DFT results

N12 gives a (001)-oriented surface of pyrite-type GeN2 [Pa-3] (9.4 Å slab) a valence band maximum below the vacuum level of 4.80 eV. DFT-r2SCAN gives a (010)-oriented surface of Pb4SSe3 [C2/m] (6.4 Å slab) a valence band maximum below the vacuum level of 4.50 eV. DFT-PBEsol predicts that a (010)-oriented surface of Ta3O7F [Cmmm] (10.7 Å slab) has a valence band maximum below the vacuum level of 5.59 eV. r2SCAN+rVV10 predicts that a (0001)-oriented surface of AgBiP2Se6 [R-3] has a valence band maximum below the vacuum level of 5.86 eV. DFT-HSE06 gives the (20-1) surface of Ba2Cu(PO4)2 [C2/m] (ending in Ba over O, from the bulk band edges) a valence band maximum below the vacuum level of 5.70 eV. DFT-r2SCAN gives a (001)-oriented surface of SrP2O6 [P21/c] (Sr termination above O, from the bulk band edges) a valence band maximum below the vacuum level of 5.73 eV. r2SCAN+rVV10 predicts that a (10-14)-oriented surface of rhombohedral AgBiSe2 has a valence band maximum below the vacuum level of 4.57 eV. r2SCAN+SOC gives the (11-20) surface of CsIBr2 [R-3m] (16.1 Å film) a valence band maximum below the vacuum level of 5.96 eV. DFT (LDA) predicts that an atomically thin sheet of LuOBr (bilayer, 0° twist, Br atop Lu) has a valence band maximum below the vacuum level of 7.29 eV. DFT-HSE06 gives a (10-10)-oriented surface of GdCuO2 [P63/mmc] (CuO2 termination above 2 Gd, from the bulk band edges) a valence band maximum below the vacuum level of 5.82 eV. DFT-r2SCAN predicts that a (001)-oriented surface of In2O(PO4) [P-1] (O termination above In, from the bulk band edges) has a valence band maximum below the vacuum level of 6.46 eV. DFT-r2SCAN predicts that a sheet of Sn3S4Se2 has a valence band maximum below the vacuum level of 6.44 eV.